Simulation summary

r²SCAN+U predicts that Al$_{2}$NiBe$_{2}$GeO$_{8}$ (space group P2$_{1}$/c) has a maximum local magnetic moment of 1.66 μ_B, a magnetic polarization J of 0.00 T and a ferromagnetic stabilization energy relative to the lowest competing magnetic order of -1.6 meV per magnetic atom.